DFT results

Q: What does r²SCAN+rVV10 give for arsenic (As) [P-3m1]?
A: The E_hull is 6 meV/atom, the energy of cohesion is 3.06 eV/atom, the density of states at the Fermi energy is 0.11 per eV per atom, the band value of the electronic specific heat coefficient is 0.25 mJ/(mol K²) and the density is 4.93 g/cm3.
When As (R-3m) is measured, the cohesive energy is 301.8 kJ/mol, or 3.128 eV per atom (enthalpy of atomisation) and the Sommerfeld coefficient is 0.19 mJ/(mol K²) (crystalline). When As (phase not stated) is measured, the density is 5.72 g/cm³ (293 K, one allotrope, not named).

Task: estimate the DFT (r2SCAN) result for Ta4BSe5 [C2/m].
Answer: E_hull 0.0 meV/atom, energy of cohesion 5.98 eV/atom, density of states at the Fermi energy 0.21 per eV per atom, band value of the electronic specific heat coefficient 4.9 mJ/(mol K²), density 9.58 g/cm3 and ΔEf with SOC -0.917 eV/atom